Calculations on the (110) surface of Ti2TaMn3 (P4/mmm) (4.2 Å film) with DFT-r2SCAN (remark: doubtful: a missing or small moment may come from starting with too little spin, or none) yield a surface energy of 2.8 J/m2.
Calculations on a (0 0 1) slab of tetragonal BeSiSb$_2$ (I-42d, tetragonal) (a half layer of BeSi termination above 2 Sb, from the bulk band edges) with DFT-HSE06 yield a surface electron affinity of 3.9 eV.